Task: estimate the r2SCAN+rVV10 result for TlPbHgCl5 in C2/c.
Answer: average QTAIM atomic volume of Tl 32.9 Å³, average QTAIM atomic volume of Pb 24.5 Å³, average QTAIM atomic volume of Hg 25.1 Å³ and average QTAIM atomic volume of Cl 33.3 Å³